Calculated properties

r²SCAN+rVV10 run on Ba2HOAt [C2/m], 300 K finished: lattice thermal conductivity along the a axis = 1.0 W/(m K), lattice thermal conductivity along [010] = 2.2 W/(m K), lattice thermal conductivity along [001] = 0.96 W/(m K)